Calculated properties

Crystal; System; Method; Remark; Binding energy of one added Al atom [eV]
ilmenite-type lithium niobate; Al interstitial (Alᵢ); r²SCAN; with one Li atom pushed out of its site, with the framework broken; 0.67